DFT results

crystalline Ta3WC4 on amorphous HfO2 with 4.5 O/nm² between them; r²SCAN with HSE06 band edges (remark: a learned potential made the glass; doubtful); hole barrier: 2.414 eV
BaZn3(CO3)4 in R32; r2SCAN meta-GGA; calculated band gap: 4.5 eV
Gd2Pd2Cd in P4/mbm; r2SCAN meta-GGA; electrons per atom (filled shells, Gd 5d): 2.2; band centre from the Fermi level (filled shells, Gd 5d): -2.29 eV; electrons per atom (filled shells, Gd 4f): 7.1; band centre from the Fermi level (filled shells, Gd 4f): -5.50 eV; electrons per atom (filled shells, Pd 4d): 9.3; band centre from the Fermi level (filled shells, Pd 4d): -3.39 eV
Ta2NbRu in Fm-3m; DFT (PBEsol); phonon-limited resistivity at 300 K: 9 μΩ cm
Ga2Al3PSb4 in R3m, +1.5% shear strain between [0001] and [11-20]; TASK; calculated band gap: 1.1 eV
orthorhombic MgSiN2 in Pna21, interstitial H; HSE06 hybrid DFT; transition level above valence band (+1/-1): 3.36 eV; transition level below conduction band (+1/-1): 2.17 eV
Sr2ZrF8 in C2/m; r²SCAN shifted to the HSE06 gap; onset of direct absorption at 1 per μm: 7.80 eV; calculated onset above band gap: 0.07 eV; onset of direct absorption at 10 per μm: 8.11 eV; direct absorption at 589 nm: 0.00 per μm; efficiency of an ideal solar cell 0.5 μm thick by direct absorption: 0.0 %
NiIr5 in Cmmm; r2SCAN meta-GGA; field gradient Vzz (Ni): -0.83 ×10²¹ V/m²; field gradient's asymmetry (Ni): 0.18; quadrupole coupling size (Ni): 3.24 MHz; highest NQR line (Ni): 1.63 MHz
Mg2Si2As3P in C2; HSE06+SOC; undoped Seebeck coefficient (best conducting, 900 K): -318 μV/K; undoped Seebeck coefficient (second, 900 K): -405 μV/K; undoped Seebeck coefficient (third, 900 K): -385 μV/K
MgRh2PtB in P4/mmm; r2SCAN meta-GGA; net spin moment (with spin-orbit coupling): 0.25 μB per formula unit
Li2SiWO6 in R3; MS2; hole mass (harmonic mean over directions): 2.349 m_e
wilhelmkleinite (ZnFe2(AsO4)2(OH)2); HSE06, on the structure from r²SCAN+U, of the electrons alone, at long wavelengths; refractive index in HSE06: 1.899; birefringence in HSE06: 0.037; vs experiment: ZnFe2(AsO4)2(OH)2 (phase not stated): refractive index = 1.94 (at 589 nm, only one index listed)
Na3Sr2YbSb2As in Amm2; r²SCAN+rVV10 shifted to the HSE06 gap; calculated onset above band gap: 0.00 eV; onset of direct absorption at 10 per μm: 2.25 eV; direct absorption at 589 nm: 7.6 per μm; efficiency of an ideal solar cell 0.5 μm thick by direct absorption: 31.4 %
Cu3Au(110) grown on LaSn3(110); r²SCAN+rVV10; work of separation: 2.22 J/m²; shortest distance across: 2.52 Å; contact potential: 0.336 eV
La2CuTiS5 in Cmc21, at 300 K; r2SCAN meta-GGA; median speed (heat carriers along the worst direction): 1.9 km/s; median lifetime (heat carriers along the worst direction): 19 ps
Cu6NbVTe8 in P-42m, Gd_Cu, 2g site at (0, 0, 0.25), under growth conditions most favorable to the defect; r²SCAN+rVV10 with HSE06 band edges (remark: further charges may be stable); formation energy with Fermi level at valence band top (charge +1): 1.73 eV